An isolated sheet of monoclinic Hf2 S4 Te2 Zr1 [C2/m] (1 monolayer) was studied in rVV10, where its cleavage energy E$_{cl}$ equals 0.34 J/m2.
An isolated sheet of monoclinic I2 Se2 Zr1 [C2/m] (2-layer) was studied in HSE06+D3, where its cleavage energy E$_{cl}$ equals 0.16 J/m2.
Within rev-vdW-DF2, a sheet of InRhBr6 [C2] (1 layer) is found to have a cleavage energy E$_{cl}$ of 0.20 J/m2.
Within r²SCAN+D3(BJ)-ATM, an isolated sheet of monoclinic Ga4 S2 Se1 Te1 [Pm] (3-layer) is found to have a cleavage energy E$_{cl}$ of 0.20 J/m2.
An isolated sheet of trigonal Ga2 S1 Te1 [P$\bar{3}$m1] (4-layer) was studied in HSE06+D3, where its cleavage energy E$_{cl}$ equals 0.20 J/m2.
Within rVV10, a sheet of Hf2Zr3S7Se3 [Cm] (1 layer) is found to have a cleavage energy E$_{cl}$ of 0.37 J/m2.
Within r²SCAN+D3(BJ), an isolated sheet of hexagonal titanium(IV) telluride (TiTe$_2$) [P6$_3$mc] (4-layer) is found to have a cleavage energy E$_{cl}$ of 0.42 J/m2.
A sheet of HfSn2S4Se2 [C2/m] (2 layers) was studied in r²SCAN+D3(BJ), where its cleavage energy E$_{cl}$ equals 0.31 J/m2.
An isolated sheet of monoclinic Mo2 S10 Ta2 W1 [Cm] (2-layer) was studied in r²SCAN+D3(BJ), where its cleavage energy E$_{cl}$ equals 0.50 J/m2.
Within r²SCAN+D3(BJ), an isolated sheet of trigonal I1 La1 Pt1 [P$\bar{3}$m1] (1 monolayer) is found to have a cleavage energy E$_{cl}$ of 0.24 J/m2.
Within r²SCAN+D3(BJ), an isolated sheet of tetragonal Nb1 Se1 Si1 [P4/nmm] (3-layer) is found to have a cleavage energy E$_{cl}$ of 0.55 J/m2.
Within rVV10, an isolated sheet of monoclinic B1 Ga1 N1 P1 [C2/m] (2-layer) is found to have a cleavage energy E$_{cl}$ of 0.51 J/m2.